Simulation summary

body-centered cubic Ta(110)/α-Zn$_{2}$SiO$_{4}$(21$\bar{3}$1) interface by r2SCAN+rVV10 → minimum interfacial distance 1.98 angstrom, interfacial dipole energy 1.01 eV
kesterite-type Cu$_{2}$ZnSnS$_{4}$(100)/triclinic HfZrO$_{4}$(001) [baddeleyite (001)] interface by r2SCAN+rVV10 → minimum interfacial distance 1.92 angstrom
P63/mmc Ti2AlN(0001) on 4H SiC(0001)B, fit 3 by r2SCAN+rVV10 → minimum interfacial distance 2.27 angstrom, interfacial dipole energy -0.238 eV
cubic ScAl$_{3}$(100)/zircon-type HfSiO$_{4}$(110) interface by r2SCAN+rVV10 → minimum interfacial distance 1.83 angstrom, interfacial dipole energy 0.340 eV
orthorhombic CoB(001)/tetragonal Cu$_{2}$HgSiTe$_{4}$(001) interface by r2SCAN+rVV10 → minimum interfacial distance 1.98 angstrom, interfacial dipole energy 0.38 eV
orthorhombic BaAg$_{2}$(112)/TiO$_{2}$(100) [P4$_{2}$/mnm] interface by r2SCAN+rVV10 → minimum interfacial distance 2.29 angstrom, interfacial dipole energy -2.86 eV
tetragonal Ti$_{5}$Se$_{4}$(100)/hexagonal AlN(11$\bar{2}$0) interface by r2SCAN+rVV10 → minimum interfacial distance 2.04 angstrom, interfacial dipole energy -0.282 eV
tetragonal Pd$_{4}$Se(100)/cubic Li$_{2}$S(110) interface by r2SCAN+rVV10 → minimum interfacial distance 2.39 angstrom
cubic CoSi(100)/tetragonal NbAs(001) interface by r2SCAN+rVV10 → minimum interfacial distance 2.28 angstrom
Fm-3m Ag(111) on P-3m1 Sm2O2S(0001) by r2SCAN+rVV10 → minimum interfacial distance 2.49 angstrom, interfacial dipole energy 0.999 eV
B2 SmRh(100)/monoclinic HfO$_{2}$(10$\bar{1}$) interface by r2SCAN+rVV10 → minimum interfacial distance 2.22 angstrom, interfacial dipole energy 0.78 eV
orthorhombic Pd$_{3}$S(001)/orthorhombic AlGaN$_{2}$(100) [wurtzite (11-20)] interface by r2SCAN+rVV10 → minimum interfacial distance 2.14 angstrom